First-principles data

DFT (LDA) gives Ag1 S8 Sc5 in F4̄3m a volume of the unit cell (Z = 4) of 1164 Å³ and a volume per atom of 20.78 Å³.
r²SCAN+rVV10 predicts that K2 Pb1 S2 in P3̄m1 has a cell volume V (Z = 1) of 146.2 Å³ and a volume per atom of 29.23 Å³.
DFT-PBEsol gives Al3 Cu1 Ge2 Y3 in P6̄2m a cell volume V of 172.4 Å³, a number of atoms in the cell of 9 and a volume per atom of 19.16 Å³.
DFT-r2SCAN predicts that In5 Mg4 Sn2 in P2/m has a unit cell volume of 265.3 Å³, a number of formula units Z of 1 and a volume per atom of 24.12 Å³.